Computed values

HSE06 hybrid DFT predicts that Bi4Y2S9 (P-3c1) has a computed lowest direct bandgap of 2.16 eV, a computed SOC-corrected band gap of 1.15 eV and a computed smallest direct gap including spin–orbit coupling (SOC) of 1.15 eV.
HSE06 hybrid DFT gives ordered CsIn0.5Al0.5O2 (I-4) a computed lowest direct bandgap of 4.54 eV, a computed SOC-corrected band gap of 4.52 eV, a mass density of 5.16 g/cc and an energy relative to competing phases of 24 meV atom⁻¹.
HSE06 hybrid DFT predicts that CoZnP2O7 (P2_1/c) has a computed lowest direct bandgap of 4.91 eV.
HSE06 hybrid DFT gives SnBaO2 (P2_1/c) a computed lowest direct bandgap of 2.25 eV, a computed SOC-corrected band gap of 2.25 eV, a mass density of 6.04 g/cc and an energy relative to competing phases of 87 meV atom⁻¹.